3C-SiC with an a-GeO2 overlayer | dielectric-dependent PBE0 (remark: a learned potential made the glass; this method failed its lab check) | calculated insulator gap: 6.645 eV
4H-SiC with an a-Lu0.6Y0.4O1.29N0.14 overlayer | dielectric-dependent PBE0 (remark: a learned potential made the glass) | calculated insulator gap: 4.445 eV
3C-SiC with an a-B0.6Si0.4N1.13 overlayer | dielectric-dependent PBE0 (remark: a learned potential made the glass; this method failed its lab check) | calculated insulator gap: 4.898 eV